* Ba2ErCl7 in P21/c: r2SCAN+rVV10 and r2SCAN dimensionless Fröhlich coupling strength for electrons 10.9, mean energy of the longitudinal polar phonons 25 meV
* sodium diselenide in C2/m, fixed NaS cell: HSE06 hybrid DFT mean nearest-neighbour distance 2.606 Å, avg. 1NN shell distance (Se site) 2.369 Å
* Bi in place of N at the interface of Al0.25Ga0.75N on GaN(0001), 0.95×10¹⁴ per cm²: r2SCAN meta-GGA segregation energy E_seg from the GaN interior -0.03 eV, segregation energy E_seg from the Al0.25Ga0.75N interior -0.41 eV
* LiSr2CuAs2 in Pmmn: an optimally tuned hybrid (PBE-based, with a spin-orbit correction) theoretical band gap indirectness (E_dir − E_g) from the optimally tuned hybrid 0.00 eV